- lutetium sulfide Lu3S4 (space group Cmmm, orthorhombic): r2SCAN meta-GGA crystal density 7.01 g cm⁻³, cohesive energy per atom 5.82 eV per atom, Fermi-level density of states 0.208 per eV per atom
- NiAuAl4 intermetallic (space group I4_1/amd, tetragonal): r2SCAN meta-GGA crystal density 6.08 g cm⁻³, energy above the convex hull of competing phases 37 meV/atom, cohesive energy per atom 4.21 eV per atom, Fermi-level density of states 0.39 per eV per atom
- magnesium cobalt oxide Mg2Co3O5 (space group P-1, triclinic): r2SCAN+U crystal density 5.31 g cm⁻³, energy above the convex hull of competing phases 4 meV/atom
- KHgBi intermetallic (space group P6_3/mmc, hexagonal): r2SCAN+rVV10 crystal density 6.98 g cm⁻³, energy above the convex hull of competing phases -1 meV/atom, cohesive energy per atom 1.76 eV per atom, Fermi-level density of states 0.06 per eV per atom
- rubidium lead oxide Rb2Pb3O7 (space group C2, monoclinic): r2SCAN+rVV10 crystal density 7.92 g cm⁻³, cohesive energy per atom 3.83 eV per atom
- potassium silver actinium selenide KAgAc2Se4 (space group R-3m, rhombohedral): r2SCAN meta-GGA crystal density 6.02 g cm⁻³, cohesive energy per atom 4.34 eV per atom
- GdNbN2 (space group P63/mmc): GGA-PBE crystal density 9.22 g cm⁻³, energy above the convex hull of competing phases -19 meV/atom, cohesive energy per atom 6.67 eV per atom, Fermi-level density of states 0.02 per eV per atom
- Na4FeBi4As (space group I4/mmm): GGA-PBE crystal density 6.51 g cm⁻³, energy above the convex hull of competing phases 29 meV/atom, cohesive energy per atom 2.50 eV per atom, Fermi-level density of states 0.48 per eV per atom